With r2SCAN, we obtain for the (1 0 1) surface plane of La3BO3N2 (Pnma) (terminated by LaN over O) an isotropic part of the surface stress tensor (positive for tension) of 1.5 N/m. With r2SCAN, we obtain for In2PbS4 (Pnma) an n-type DOS effective mass of 1.7 m₀, a Nc at 300 K of 5.7e+19 per cm³, an energy separation between the two lowest conduction bands of 0.00 eV, a hole effective mass mp* of 1.8 m₀, a hole density-of-states effective mass of 2.3 m₀ and an effective density of states for holes at T = 300 K of 8.5e+19 per cm³. With HSE06 + SOC, we obtain for electron carriers in In2Bi2Se5 (P-3m1) a thermopower at 300 K for a doping level of 1e+18 cm⁻³ of 10 μV K⁻¹, a thermopower at 300 K for a doping level of 1e+19 cm⁻³ of 10 μV K⁻¹, a thermopower at 300 K for a doping level of 1e+20 cm⁻³ of 8 μV K⁻¹ and a thermopower at 300 K for a doping level of 1e+21 cm⁻³ of -23 μV K⁻¹. With G0W0+BSE, we obtain for AlN a refractive index n at 589 nm with electron-hole interaction of 2.077. In the lab, AlN (P63mc) shows a refractive index of 2.2. Calculations on ZrSe2 (R-3m) with PET-OMAD-S (machine-learned potential) (remark: doubtful: it includes the strain energy of another functional's geometry) yield a formation energy per atom of -1.3 eV/atom. With r2SCAN+rVV10, we obtain for BiIn2Ba (Cmcm) a mean atoms-in-molecules (AIM) charge on Ba of 1.29 e, a mean atoms-in-molecules (AIM) charge on In of -0.26 e and a mean atoms-in-molecules (AIM) charge on Bi of -0.78 e. Calculations on ULa6O12 (R-3) with r2SCAN yield a directionally averaged hole effective mass (harmonic mean) of 3.884 m₀. With r2SCAN shifted to the HSE06 gap, we obtain for PuAcBaO6 (P-31c) a long-wavelength index of refraction of 2.06, a high-frequency relative permittivity of 4.25, a refractive index at 589 nm of 2.15, a Δn(λ → ∞) of 0.156, a birefringence at 589 nm of 0.176 and an Abbe number Vd of 14. Calculations on FeCoNaF6 (P-31c) with r2SCAN+U yield a site-averaged Co spin moment (incl. induced contributions) of 3 Bohr magnetons and a site-averaged Fe spin moment (incl. induced contributions) of 5 Bohr magnetons. With PBEsol, we obtain for In2Sc6O (Fm-3m) a lowest Γ-point phonon frequency excluding acoustic modes (imaginary reported as negative) of 104.6 cm^-1, an electron-phonon coupling strength λ of 0.332 and an electronic MFP λe (T = 300 K) of 4.116 nm. With r2SCAN, we obtain for Bi4Sr4K2RbCs (I4mm) (-1.6% (001) biaxial strain) (remark: doubtful) a directionally averaged hole effective mass (harmonic mean) of 1.060 m₀. With r2SCAN, we obtain for RhNi5Fe6 (Cmmm) a site magnetic moment (max.) of 3.04 Bohr magnetons, a magnetization of 1.81 T, an absolute value of the spin polarization at EF of 57 % and a ferromagnetic stabilization energy relative to the lowest competing magnetic order of 35 meV per magnetic atom. Calculations on Ga2Cu2PdIrTi2 (P-4m2) with r2SCAN yield a CIELAB lightness L* of 75, an a* of 3, a CIE b* of 8 and a CIELAB chroma C* of 8. Calculations on InSbP4O14 (Pna21) with r2SCAN yield a formation energy per atom of -2.2 eV/atom. With r2SCAN, we obtain for AgPd3Ca2Ge4 (P-4m2) an EFG tensor eigenvalue Vzz for Ca of 0.84 ×10²¹ V/m², a ηQ(Ca) of 0.29, a magnitude of CQ(Ca) of 0.831 MHz, a Ca NQR frequency ν_NQR (highest line) of 0.177 MHz, an EFG tensor eigenvalue Vzz for Ag of 3.11 ×10²¹ V/m² and a ηQ(Ag) of 0.00. Calculations on PdHgCs2Cl6 (I4/mmm) with GW (G₀W₀@r2SCAN) yield a calculated min. direct gap of 2.19 eV, a quasiparticle weight at the valence band maximum of 0.69, a Z_CBM of 0.73, a calculated band gap with SOC of 2.05 eV and a calculated smallest direct gap including spin–orbit coupling (SOC) of 2.18 eV.